Computed values

r2SCAN+rVV10 run on CsErCdTe3 in Cmcm finished: F_vib(50 K) = 15 meV atom⁻¹, F_vib(100 K) = 5 meV atom⁻¹, F_vib(200 K) = -28 meV atom⁻¹, F_vib(298 K) = -74 meV atom⁻¹, F_vib(600 K) = -258 meV atom⁻¹, F_vib(1000 K) = -562 meV atom⁻¹
r2SCAN+rVV10 run on cubic BeZn3Te4 in P-43m, cubic finished: F_vib(50 K) = 29 meV atom⁻¹, F_vib(100 K) = 24 meV atom⁻¹, F_vib(200 K) = 2 meV atom⁻¹, F_vib(298 K) = -32 meV atom⁻¹, F_vib(600 K) = -177 meV atom⁻¹, F_vib(1000 K) = -428 meV atom⁻¹
r2SCAN+rVV10 run on monoclinic CrBiSe3 in P2_1/m, monoclinic finished: F_vib(50 K) = 25 meV atom⁻¹, F_vib(100 K) = 20 meV atom⁻¹, F_vib(200 K) = -3 meV atom⁻¹, F_vib(298 K) = -38 meV atom⁻¹, F_vib(600 K) = -187 meV atom⁻¹, F_vib(1000 K) = -445 meV atom⁻¹
r²SCAN run on trigonal ordered Ge0.75Si0.25O2 in P3_221, trigonal finished: F_vib(50 K) = 86 meV atom⁻¹, F_vib(100 K) = 84 meV atom⁻¹, F_vib(200 K) = 76 meV atom⁻¹, F_vib(298 K) = 61 meV atom⁻¹, F_vib(600 K) = -16 meV atom⁻¹, F_vib(1000 K) = -171 meV atom⁻¹
r²SCAN run on monoclinic Eu3B2O6 in C2/c, monoclinic finished: F_vib(50 K) = 80 meV atom⁻¹, F_vib(100 K) = 78 meV atom⁻¹, F_vib(200 K) = 66 meV atom⁻¹, F_vib(298 K) = 47 meV atom⁻¹, F_vib(600 K) = -46 meV atom⁻¹, F_vib(1000 K) = -220 meV atom⁻¹
r²SCAN run on tetragonal AlNi2Ti2Sb in I-42d, tetragonal finished: F_vib(50 K) = 42 meV atom⁻¹, F_vib(100 K) = 40 meV atom⁻¹, F_vib(200 K) = 28 meV atom⁻¹, F_vib(298 K) = 6 meV atom⁻¹, F_vib(600 K) = -104 meV atom⁻¹, F_vib(1000 K) = -307 meV atom⁻¹
r²SCAN run on orthorhombic WMg2SrN4 in Pmn2_1, orthorhombic finished: F_vib(50 K) = 71 meV atom⁻¹, F_vib(100 K) = 69 meV atom⁻¹, F_vib(200 K) = 60 meV atom⁻¹, F_vib(298 K) = 44 meV atom⁻¹, F_vib(600 K) = -40 meV atom⁻¹, F_vib(1000 K) = -207 meV atom⁻¹
r²SCAN run on tetragonal Cu2BiLaO2S2 in P4mm, tetragonal finished: F_vib(50 K) = 36 meV atom⁻¹, F_vib(100 K) = 32 meV atom⁻¹, F_vib(200 K) = 12 meV atom⁻¹, F_vib(298 K) = -18 meV atom⁻¹, F_vib(600 K) = -151 meV atom⁻¹, F_vib(1000 K) = -385 meV atom⁻¹
r2SCAN+rVV10 run on orthorhombic PdS2 in Pbca finished: F_vib(50 K) = 45 meV atom⁻¹, F_vib(100 K) = 42 meV atom⁻¹, F_vib(200 K) = 28 meV atom⁻¹, F_vib(298 K) = 4 meV atom⁻¹, F_vib(600 K) = -108 meV atom⁻¹, F_vib(1000 K) = -316 meV atom⁻¹
r2SCAN+U run on MnIn2SnO6 in R3 finished: F_vib(50 K) = 62 meV atom⁻¹, F_vib(100 K) = 60 meV atom⁻¹, F_vib(200 K) = 51 meV atom⁻¹, F_vib(298 K) = 34 meV atom⁻¹, F_vib(600 K) = -56 meV atom⁻¹, F_vib(1000 K) = -230 meV atom⁻¹
r²SCAN run on CdUO4 in Cmmm finished: F_vib(50 K) = 55 meV atom⁻¹, F_vib(100 K) = 53 meV atom⁻¹, F_vib(200 K) = 40 meV atom⁻¹, F_vib(298 K) = 19 meV atom⁻¹, F_vib(600 K) = -84 meV atom⁻¹, F_vib(1000 K) = -277 meV atom⁻¹
r2SCAN+rVV10 run on rhombohedral BiSbTe2S in R3m, rhombohedral finished: F_vib(50 K) = 18 meV atom⁻¹, F_vib(100 K) = 10 meV atom⁻¹, F_vib(200 K) = -20 meV atom⁻¹, F_vib(298 K) = -62 meV atom⁻¹, F_vib(600 K) = -235 meV atom⁻¹, F_vib(1000 K) = -524 meV atom⁻¹
r²SCAN run on orthorhombic Sn4Pd in Ccce, orthorhombic finished: F_vib(50 K) = 17 meV atom⁻¹, F_vib(100 K) = 9 meV atom⁻¹, F_vib(200 K) = -21 meV atom⁻¹, F_vib(298 K) = -63 meV atom⁻¹, F_vib(600 K) = -237 meV atom⁻¹, F_vib(1000 K) = -528 meV atom⁻¹
r²SCAN run on γ-CuTi-type AgTi finished: F_vib(50 K) = 30 meV atom⁻¹, F_vib(100 K) = 26 meV atom⁻¹, F_vib(200 K) = 7 meV atom⁻¹, F_vib(298 K) = -23 meV atom⁻¹, F_vib(600 K) = -159 meV atom⁻¹, F_vib(1000 K) = -398 meV atom⁻¹
r²SCAN run on O3-VNaS2 in R-3m, rhombohedral finished: F_vib(50 K) = 39 meV atom⁻¹, F_vib(100 K) = 36 meV atom⁻¹, F_vib(200 K) = 22 meV atom⁻¹, F_vib(298 K) = -2 meV atom⁻¹, F_vib(600 K) = -117 meV atom⁻¹, F_vib(1000 K) = -329 meV atom⁻¹
r2SCAN+rVV10 run on tetragonal Sr5As2OS in P4/mmm, tetragonal finished: F_vib(50 K) = 25 meV atom⁻¹, F_vib(100 K) = 19 meV atom⁻¹, F_vib(200 K) = -6 meV atom⁻¹, F_vib(298 K) = -43 meV atom⁻¹, F_vib(600 K) = -198 meV atom⁻¹, F_vib(1000 K) = -463 meV atom⁻¹
r²SCAN run on trigonal V5Rb3O14 in P31m, trigonal finished: F_vib(50 K) = 68 meV atom⁻¹, F_vib(100 K) = 65 meV atom⁻¹, F_vib(200 K) = 51 meV atom⁻¹, F_vib(298 K) = 31 meV atom⁻¹, F_vib(600 K) = -69 meV atom⁻¹, F_vib(1000 K) = -255 meV atom⁻¹
r2SCAN+U run on Ca3NiTiO6 in R-3c finished: F_vib(50 K) = 59 meV atom⁻¹, F_vib(100 K) = 57 meV atom⁻¹, F_vib(200 K) = 48 meV atom⁻¹, F_vib(298 K) = 31 meV atom⁻¹, F_vib(600 K) = -60 meV atom⁻¹, F_vib(1000 K) = -237 meV atom⁻¹
r²SCAN run on Ca2LaTaN4 in Pmn21 finished: F_vib(50 K) = 61 meV atom⁻¹, F_vib(100 K) = 59 meV atom⁻¹, F_vib(200 K) = 48 meV atom⁻¹, F_vib(298 K) = 29 meV atom⁻¹, F_vib(600 K) = -66 meV atom⁻¹, F_vib(1000 K) = -249 meV atom⁻¹
r²SCAN run on trigonal Sr3Ga3Ge2NbO14 in P321, trigonal finished: F_vib(50 K) = 67 meV atom⁻¹, F_vib(100 K) = 65 meV atom⁻¹, F_vib(200 K) = 54 meV atom⁻¹, F_vib(298 K) = 36 meV atom⁻¹, F_vib(600 K) = -55 meV atom⁻¹, F_vib(1000 K) = -230 meV atom⁻¹
r2SCAN+rVV10 run on rhombohedral SmNaTe2 in R-3m, rhombohedral finished: F_vib(50 K) = 18 meV atom⁻¹, F_vib(100 K) = 11 meV atom⁻¹, F_vib(200 K) = -18 meV atom⁻¹, F_vib(298 K) = -58 meV atom⁻¹, F_vib(600 K) = -227 meV atom⁻¹, F_vib(1000 K) = -510 meV atom⁻¹
r²SCAN run on RbNbF6 in R-3 finished: F_vib(50 K) = 47 meV atom⁻¹, F_vib(100 K) = 42 meV atom⁻¹, F_vib(200 K) = 23 meV atom⁻¹, F_vib(298 K) = -6 meV atom⁻¹, F_vib(600 K) = -132 meV atom⁻¹, F_vib(1000 K) = -356 meV atom⁻¹
r²SCAN run on orthorhombic Sr4CN4 in Pnma, orthorhombic finished: F_vib(50 K) = 62 meV atom⁻¹, F_vib(100 K) = 59 meV atom⁻¹, F_vib(200 K) = 43 meV atom⁻¹, F_vib(298 K) = 19 meV atom⁻¹, F_vib(600 K) = -93 meV atom⁻¹, F_vib(1000 K) = -297 meV atom⁻¹
r2SCAN+rVV10 run on triclinic C3H5N9 in P-1, triclinic finished: F_vib(50 K) = 194 meV atom⁻¹, F_vib(100 K) = 193 meV atom⁻¹, F_vib(200 K) = 187 meV atom⁻¹, F_vib(298 K) = 178 meV atom⁻¹, F_vib(600 K) = 132 meV atom⁻¹, F_vib(1000 K) = 32 meV atom⁻¹